First-principles data

crystal; symmetry; functional; lowest ω_opt(Γ) (< 0 if imaginary) [cm^-1]; ε∞ (isotropic average); long-wavelength index of refraction (isotropic average); ne − no
rhombohedral Bi1 La1 O6 Ra2; R-3; SOGGA; 17.57; 5.056; 2.249; -0.020